DFT results

[r2SCANh] ordered Mg0.5Hg0.5SiP2 (space group I-4): net magnetic moment μ = 0.00 μB/atom
[rVV10] Hf2Se4TaTe2 (space group P3m1): theoretical energy band gap = 0.00 eV